First-principles data

- TiNiGe (Pnma, #62), (010) slab, 5.6 Å thick film: r2SCAN mean distance to the nearest neighbour 2.395 Å, distance between the film's outermost nuclei 4.231 Å, shortest distance between two atoms 2.314 Å
- PdNi3 (R-3m, #166), (10-10) slab, 4.4 Å thick film: PBEsol mean distance to the nearest neighbour 2.383 Å, distance between the film's outermost nuclei 3.317 Å, shortest distance between two atoms 2.320 Å
- Sc2Pd2Ga (Immm, #71), (001) slab, 11.5 Å thick film: r2SCAN mean distance to the nearest neighbour 2.650 Å, distance between the film's outermost nuclei 10.37 Å, shortest distance between two atoms 2.571 Å
- Ba3Cu2O5 (Immm, #71), (010) slab, 4.0 Å thick film: r2SCAN mean distance to the nearest neighbour 2.097 Å, distance between the film's outermost nuclei 3.646 Å, shortest distance between two atoms 1.881 Å
- Ga2STe2 (C2/m), +1.2% shear strain between [001] and [010]: r2SCAN+D3(BJ) mean distance to the nearest neighbour 2.388 Å, shortest distance from Te to its first shell of neighbours 2.662 Å, longest distance from Te to its first shell of neighbours 2.694 Å
- V7Co (I4/mmm), (100) surface, 10.3 Å film: r2SCAN mean distance to the nearest neighbour 2.463 Å, distance between the film's outermost nuclei 8.308 Å, shortest distance between two atoms 2.350 Å
- VSnS4 (P21/c, #14), (001) slab, 12.4 Å thick film: PBEsol mean distance to the nearest neighbour 2.262 Å, distance between the film's outermost nuclei 12.28 Å, shortest distance between two atoms 2.092 Å
- NbCoSi (F-43m, #216), +4.5% [111] uniaxial strain, lateral dimensions fixed: r2SCAN mean distance to the nearest neighbour 2.436 Å, shortest distance from Si to its first shell of neighbours 2.433 Å, longest distance from Si to its first shell of neighbours 2.537 Å
- YInSe3 (R3c, #161), (11-20) slab, 10.6 Å thick film: PBEsol mean distance to the nearest neighbour 2.662 Å, distance between the film's outermost nuclei 10.51 Å, shortest distance between two atoms 2.511 Å
- La5P4As, (001) film, about 11 Å thick ({110} on the underlying cubic axes), with Sc for the outermost La: PBEsol mean distance to the nearest neighbour 2.771 Å, height between the outermost atoms 8.190 Å, distance from a replaced site to the nearest atom of the rest of the film 2.590 Å
- Au4Cu2Zn3 (C2/m), (010) surface, 5.7 Å film: r2SCAN mean distance to the nearest neighbour 2.605 Å, distance between the film's outermost nuclei 3.840 Å, shortest distance between two atoms 2.560 Å
- Nb3VP4 (P3m1), on the lattice of Hf3VP4: PBEsol mean distance to the nearest neighbour 2.507 Å, mean distance from the Nb site to its 6 nearest neighbours 2.577 Å